Crystal  Space group  Functional  Result
MgHfNi2  Immm  HISS  unit cell volume 117.0 Å³; number of formula units Z 2
rhombohedral ordered Cd0.8Hg0.2Se0.2Te0.8  R3m  r²SCAN  unit cell volume (hexagonal axes, 30 atoms) 1019 Å³
rhombohedral hafnium niobium carbide Hf2NbC2  R-3m  PET-OMAD-S (machine-learned potential)  unit cell volume (hexagonal axes) 209.4 Å³; number of atoms in the cell 15
monoclinic cadmium mercury telluride Cd7HgTe8  Cm  PBEsol  unit cell volume 1097 Å³; number of formula units Z 2
rhombohedral S7Sn3TeTi  R3m  PBE  unit cell volume (hexagonal axes) 894.0 Å³; number of atoms in the cell 36; volume per atom 24.83 Å³
tetragonal calcium ruthenium antimonide CaRu2Sb2  I4/mmm  WC  unit cell volume 217.6 Å³; number of formula units Z 2
monoclinic barium indium silicide Ba3InSi  C2/m  r²SCAN  unit cell volume (Z = 4) 823.4 Å³; volume per atom 41.17 Å³
orthorhombic intermetallic Hf11Ru  Immm  r²SCAN  unit cell volume (Z = 2) 510.8 Å³